Within r2SCAN+rVV10, rhombohedral Mg₄TeSe₃ (R3m) (remark: another defect is cheaper) is found to have an energy of the cheapest swap of two unlike atoms of 6.64 eV.
Within r²SCAN, tetragonal TcGaSi (I4/mmm) is found to have an energy of the cheapest swap of two unlike atoms of 1.06 eV.